DFT results

Task: estimate the DFT (r2SCAN) result for tetragonal YPdPtSi$_{2}$ [P4/nmm].
Answer: electric field gradient V$_{zz}$ at Y 2.88 ×10²¹ V/m² and Y-site field-gradient asymmetry parameter 0.00

Q: What does DFT (r2SCAN) give for Sr2Ni3PdSn4 [P-4m2]?
A: The electric field gradient V$_{zz}$ at Sr is 0.88 ×10²¹ V/m², the Sr-site field-gradient asymmetry parameter is 0.08, the modulus of the strontium nuclear quadrupole coupling e²Qq/h is 6.51 MHz, the highest nuclear quadrupole resonance frequency of strontium is 1.08 MHz, the electric field gradient V$_{zz}$ at Pd is 4.73 ×10²¹ V/m² and the Pd-site field-gradient asymmetry parameter is 0.00.

Task: estimate the DFT (r2SCAN) result for Sc3Rh4Ga2 [P-3m1].
Answer: electric field gradient V$_{zz}$ at Ga 1.64 ×10²¹ V/m², Ga-site field-gradient asymmetry parameter 0.00, modulus of the gallium nuclear quadrupole coupling e²Qq/h 6.76 MHz and highest nuclear quadrupole resonance frequency of gallium 3.38 MHz

Task: estimate the DFT (r2SCAN) result for trigonal RbInW$_{2}$O$_{8}$ [P$\bar{3}$m1].
Answer: electric field gradient V$_{zz}$ at Rb -4.31 ×10²¹ V/m², Rb-site field-gradient asymmetry parameter 0.00, modulus of the rubidium nuclear quadrupole coupling e²Qq/h 13.9 MHz, highest nuclear quadrupole resonance frequency of rubidium 6.95 MHz, electric field gradient V$_{zz}$ at In -1.99 ×10²¹ V/m² and In-site field-gradient asymmetry parameter 0.00

Task: estimate the r2SCAN+U result for CsK2Cu2F7 [I4/mmm].
Answer: electric field gradient V$_{zz}$ at Cs 0.061 ×10²¹ V/m², Cs-site field-gradient asymmetry parameter 0.00, modulus of the cesium nuclear quadrupole coupling e²Qq/h 0.0050 MHz, highest nuclear quadrupole resonance frequency of cesium 0.0011 MHz, electric field gradient V$_{zz}$ at K -0.93 ×10²¹ V/m² and K-site field-gradient asymmetry parameter 0.00

Q: What does DFT (r2SCAN) give for tetragonal MgHfNi$_{2}$Bi$_{2}$ [I$\bar{4}$2d]?
A: The electric field gradient V$_{zz}$ at Mg is 0.066 ×10²¹ V/m², the Mg-site field-gradient asymmetry parameter is 0.00, the modulus of the magnesium nuclear quadrupole coupling e²Qq/h is 0.318 MHz, the highest nuclear quadrupole resonance frequency of magnesium is 0.095 MHz, the electric field gradient V$_{zz}$ at Hf is -1.09 ×10²¹ V/m² and the Hf-site field-gradient asymmetry parameter is 0.00.

Q: What does DFT (r2SCAN) give for trigonal PbCu$_{2}$SiS$_{4}$ [P3$_{2}$21]?
A: The electric field gradient V$_{zz}$ at Pb is -6.26 ×10²¹ V/m², the Pb-site field-gradient asymmetry parameter is 0.98, the electric field gradient V$_{zz}$ at Cu is -2.05 ×10²¹ V/m², the Cu-site field-gradient asymmetry parameter is 0.45, the modulus of the copper nuclear quadrupole coupling e²Qq/h is 10.9 MHz and the highest nuclear quadrupole resonance frequency of copper is 5.65 MHz.

Q: What does DFT (r2SCAN) give for orthorhombic TaFe$_{2}$B [Cmcm]?
A: The electric field gradient V$_{zz}$ at B is -0.09 ×10²¹ V/m², the B-site field-gradient asymmetry parameter is 0.97, the modulus of the boron nuclear quadrupole coupling e²Qq/h is 0.086 MHz and the highest nuclear quadrupole resonance frequency of boron is 0.049 MHz.